YCo$_2$Sb$_2$ (space group P4/nmm, No. 129)
functional: r2SCAN meta-GGA
energy above the convex hull: 207 meV atom⁻¹
energy of cohesion: 4.12 eV/atom
density of states at the Fermi level: 0.52 per eV per atom
bare electronic specific heat coefficient γ: 6.10 mJ/(mol K²)
volumetric mass density: 7.97 g cm⁻³
ΔE$_f$ with SOC: -0.388 eV/atom

VRhIrZn (space group Pmm2, No. 25)
functional: r2SCAN meta-GGA
energy above the convex hull: 56 meV atom⁻¹
energy of cohesion: 5.16 eV/atom
density of states at the Fermi level: 0.47 per eV per atom
bare electronic specific heat coefficient γ: 4.40 mJ/(mol K²)
volumetric mass density: 12.62 g cm⁻³
ΔE$_f$ with SOC: -0.478 eV/atom

Ti$_3$MnRu$_4$ (space group P4/mmm, No. 123)
functional: r2SCAN meta-GGA
energy above the convex hull: 10 meV atom⁻¹
energy of cohesion: 5.96 eV/atom
density of states at the Fermi level: 0.45 per eV per atom
bare electronic specific heat coefficient γ: 8.56 mJ/(mol K²)
volumetric mass density: 8.77 g cm⁻³

CoPtAl$_5$ (space group Cm, No. 8)
functional: PBEsol+DMFT
electronic specific-heat coefficient γ: 7.273 mJ/(mol K²)

La$_2$YAu (space group Imm2, No. 44)
functional: r2SCAN meta-GGA
energy above the convex hull: 101 meV atom⁻¹
energy of cohesion: 4.25 eV/atom
density of states at the Fermi level: 1.12 per eV per atom
bare electronic specific heat coefficient γ: 10.56 mJ/(mol K²)
volumetric mass density: 7.50 g cm⁻³
ΔE$_f$ with SOC: -0.416 eV/atom

Sr$_2$SnWO$_6$ (space group R$\bar{3}$, No. 148)
functional: PET-MAD, harmonic, on a structure that the potential relaxed and DFT didn't
MLIP ratio of the top to the bottom of the first phonon gap (1 if gapless): 1.15
zero-point energy from a machine-learned potential: 57.6 meV atom⁻¹
harmonic lattice entropy at 298 K from ML force field phonons: 249 J/(mol K)

ScAsO$_4$ (space group Cmmm, No. 65)
functional: r2SCAN, quasi-harmonic to first order, at constant pressure, with the electrons' part, if any
C$_p$(300 K) from r2SCAN: 108.6 J/(mol K)

CuPt3O8 (space group R-3m)
functional: r2SCAN+U+rVV10
energy above the convex hull: 122 meV atom⁻¹
density of states at the Fermi level: 0.01 per eV per atom
bare electronic specific heat coefficient γ: 0.2 mJ/(mol K²)
volumetric mass density: 9.32 g cm⁻³
ΔE$_f$ with SOC: -0.568 eV/atom

WRuAl$_2$ (space group Amm2, No. 38)
functional: PBEsol+DMFT
electronic specific-heat coefficient γ: 8.496 mJ/(mol K²)

WFe$_{22}$B$_6$ (space group F$\bar{4}$3m, No. 216)
functional: r2SCAN meta-GGA
energy above the convex hull: 43 meV atom⁻¹
energy of cohesion: 5.21 eV/atom
density of states at the Fermi level: 0.59 per eV per atom
bare electronic specific heat coefficient γ: 40.3 mJ/(mol K²)
volumetric mass density: 8.09 g cm⁻³
ΔE$_f$ with SOC: -0.114 eV/atom

CdH$_2$I$_5$ (space group P1, No. 1)
functional: r2SCAN+rVV10
energy above the convex hull: 118 meV atom⁻¹
energy of cohesion: 1.81 eV/atom
density of states at the Fermi level: 0.07 per eV per atom
bare electronic specific heat coefficient γ: 1.28 mJ/(mol K²)
volumetric mass density: 4.02 g cm⁻³
ΔE$_f$ with SOC: -0.141 eV/atom

Rh3Pt3B2 (space group Cmcm)
functional: r2SCAN meta-GGA
energy above the convex hull: 54 meV atom⁻¹
energy of cohesion: 5.95 eV/atom
density of states at the Fermi level: 0.65 per eV per atom
bare electronic specific heat coefficient γ: 12.32 mJ/(mol K²)
volumetric mass density: 14.74 g cm⁻³
ΔE$_f$ with SOC: -0.222 eV/atom

MgTiGa2 (space group P4/mmm), on the lattice of MgZrGa2
functional: PBEsol+DMFT
electronic specific-heat coefficient γ: 5.160 mJ/(mol K²)

Ca$_2$RhGa$_7$ (space group P$\bar{4}$m2, No. 115)
functional: r2SCAN meta-GGA
energy above the convex hull: 72 meV atom⁻¹
energy of cohesion: 3.44 eV/atom
density of states at the Fermi level: 0.36 per eV per atom
bare electronic specific heat coefficient γ: 8.6 mJ/(mol K²)
volumetric mass density: 5.89 g cm⁻³

CuAsSe$_4$ (space group C2/c, No. 15)
functional: PBEsol+DMFT
electronic specific-heat coefficient γ: 1.560 mJ/(mol K²)

Ti$_3$Pd$_4$As$_4$ (space group Pm, No. 6)
functional: r2SCAN meta-GGA
energy above the convex hull: 2 meV atom⁻¹
energy of cohesion: 4.55 eV/atom
density of states at the Fermi level: 0.19 per eV per atom
bare electronic specific heat coefficient γ: 5.0 mJ/(mol K²)
volumetric mass density: 7.86 g cm⁻³

SrCu4Sb2 (space group P42/mnm)
functional: r2SCAN meta-GGA
energy above the convex hull: 116 meV atom⁻¹
energy of cohesion: 3.45 eV/atom
density of states at the Fermi level: 0.27 per eV per atom
bare electronic specific heat coefficient γ: 4.41 mJ/(mol K²)
volumetric mass density: 7.27 g cm⁻³
ΔE$_f$ with SOC: -0.243 eV/atom

BeSiP$_2$ (space group I$\bar{4}$2d, No. 122)
functional: r2SCAN meta-GGA
mean linear thermal expansivity at 300 K: 3.959 10⁻⁶/K
Grüneisen coefficient at a temperature of 300 K: 0.639
Cp (300 K): 74.72 J/(mol K)
entropy S at T = 298.15 K: 64.72 J/(mol K)

MoNi9Ga2 (space group P4/mmm)
functional: r2SCAN meta-GGA
energy above the convex hull: 0.0 meV atom⁻¹
energy of cohesion: 4.64 eV/atom
density of states at the Fermi level: 0.38 per eV per atom
bare electronic specific heat coefficient γ: 10.7 mJ/(mol K²)
volumetric mass density: 9.43 g cm⁻³

Fe4HfSi3 (space group P4/mmm), -2% biaxial strain in the (001) plane
functional: PBEsol+DMFT
electronic specific-heat coefficient γ: 8.968 mJ/(mol K²)

CaF2 (space group Fm-3m)
functional: GGA-PBEsol
lowest optical phonon frequency at Γ (imaginary shown as negative): 250.3 1/cm
mean linear thermal expansivity at 300 K: 18.98 10⁻⁶/K
Grüneisen coefficient at a temperature of 300 K: 1.808
Cp (300 K): 67.77 J/(mol K)
entropy S at T = 298.15 K: 69.60 J/(mol K)
observed: linear thermal expansion coefficient = 20 10⁻⁶/K (293 K), Grüneisen parameter = 1.89 (high-temperature value, thermal expansion), heat capacity = 66.3 J/(mol K) (300 K), standard entropy = 68.87 J/(mol K) (fluorite, 298 K)

Ti3Fe5P4 (space group Pm)
functional: r2SCAN meta-GGA
energy above the convex hull: 27 meV atom⁻¹
energy of cohesion: 5.05 eV/atom
density of states at the Fermi level: 0.42 per eV per atom
bare electronic specific heat coefficient γ: 12.0 mJ/(mol K²)
volumetric mass density: 6.22 g cm⁻³

Ba$_4$Pt$_2$Ga$_3$ (space group C2/m, No. 12)
functional: r2SCAN meta-GGA
energy above the convex hull: 103 meV atom⁻¹
energy of cohesion: 3.75 eV/atom
density of states at the Fermi level: 0.55 per eV per atom
bare electronic specific heat coefficient γ: 11.70 mJ/(mol K²)
volumetric mass density: 7.04 g cm⁻³
ΔE$_f$ with SOC: -0.626 eV/atom

Cr$_2$CoNi (space group Pmmm, No. 47)
functional: r2SCAN meta-GGA
energy above the convex hull: 135 meV atom⁻¹
energy of cohesion: 3.97 eV/atom
density of states at the Fermi level: 0.99 per eV per atom
bare electronic specific heat coefficient γ: 9.32 mJ/(mol K²)
volumetric mass density: 7.84 g cm⁻³